Q: What does HSE06 give for B2 CaCd (space group Pm-3m)?
A: The mean atomic volume is 28.8 Å^3/atom.

Q: What does r2SCAN give for Y2Sc (space group I4/mmm)?
A: The mean net atomic charge of Y from Bader analysis is 0.39 e and the mean net atomic charge of Sc from Bader analysis is -0.63 e.

Task: estimate the AM05 result for Mg2Co3Ga (space group R-3m) ((0001) biaxial strain, ε = +2%).
Answer: electronic density of states near the Fermi level (within about 0.2 eV) 1.011 states/eV per atom, spin polarisation near the Fermi level -58.89 % and maximum site-projected spin moment 1.316 μB

Q: What does HSE06 give for YFeB2O6 (space group R-3) (remark: not the ground state)?
A: The minimum optical phonon frequency ω_min at the Γ point (imaginary modes negative) is 146.4 cm^-1.